trigonal Rb3ScV2O8 (P-3m1, No. 164) by r2SCAN meta-GGA → unit cell volume 230.2 Å³, number of atoms in the cell 14
monoclinic CdSbP (C2, No. 5) by GGA-PBEsol → unit cell volume 308.7 Å³, number of formula units Z 4, volume per atom 25.73 Å³
cubic AuSn (Pm-3m, No. 221) by MACE-MPA-0 (machine-learned potential) → cell volume 45.18 Å³, number of formula units Z 1
cubic BeBi3PS4 (P-43m, No. 215) by revTPSS → unit cell volume (9 atoms) 220.0 Å³
chalcopyrite LiInTe2 (I-42d) by PET-OMAD-S+D3(BJ) (machine-learned potential) → unit cell volume 491.3 Å³, number of formula units Z 4
trigonal PtOTe (P3m1, No. 156) by PBE+rVV10L → unit cell volume (3 atoms) 49.76 Å³
orthorhombic ZrFeSi3 (Cmmm, No. 65) by GGA-PBE → cell volume 306.0 Å³, number of formula units Z 4, volume per atom 15.30 Å³
orthorhombic MnF (Cmcm, No. 63) by r2SCAN+U → conventional cell volume (Z = 8) 247.4 Å³
GeSiO4 (C2) by GGA-PBEsol → conventional cell volume 380.1 Å³, number of formula units Z 4
orthorhombic La4PdPt3P2As2O4 (Fmm2, No. 42) by GGA-PBEsol → volume of the conventional unit cell (Z = 4) 1137 Å³
V2AlC MAX phase (P63/mmc) by optB86b-vdW → unit cell volume (8 atoms) 94.80 Å³
orthorhombic Pd4ZnCuAl2 (Cmmm, No. 65) by r2SCAN meta-GGA → cell volume V 220.8 Å³, number of atoms in the cell 16
CdSe (P63/mmc) by revTPSS → unit-cell volume 92.70 Å³, number of atoms in the cell 4, volume per atom 23.17 Å³
rhombohedral NiSc7S6 (R-3, No. 148) by r2SCAN meta-GGA → cell volume (hexagonal axes) 749.3 Å³, number of formula units Z 3, volume per atom 17.84 Å³
tetragonal ScAlTeO6 (P42nm, No. 102) by r2SCAN+rVV10 → volume of the conventional unit cell (18 atoms) 191.2 Å³, volume per atom 10.62 Å³
monoclinic AuRhF6 (C2/m, No. 12) by r2SCAN+rVV10 → unit cell volume 203.5 Å³, number of atoms in the cell 16
hexagonal AgZnSi (P-6m2, No. 187) by PET-MAD-S 1.6 (machine-learned potential) → unit-cell volume (9 atoms) 147.7 Å³
monoclinic CdZnMo2O8 (P2, No. 3) by PET-MAD-S 1.6 (machine-learned potential) → cell volume V 140.4 Å³, number of atoms in the cell 12, volume per atom 11.70 Å³
Na2SrO2 (P-3m1) by GGA-PBEsol → unit cell volume 74.84 Å³, number of formula units Z 1, volume per atom 14.97 Å³
trigonal Mg2O(OH)2 (P-3m1, No. 164) by r2SCAN+D3 → unit cell volume 58.17 Å³, number of formula units Z 1
rhombohedral MgPbCSe (R3m, No. 160) by DFT-LDA → cell volume (hexagonal axes, Z = 3) 270.2 Å³
Nb2RhCo2 (P4/mbm) by SevenNet-0 (machine-learned potential) → unit cell volume 144.0 Å³, number of atoms in the cell 10
ZnAl2O4 (Pnma) by GGA-PBE → cell volume V (Z = 4) 271.3 Å³
BaPbTiO4 (I4mm) by PBE+U → unit cell volume (14 atoms) 214.4 Å³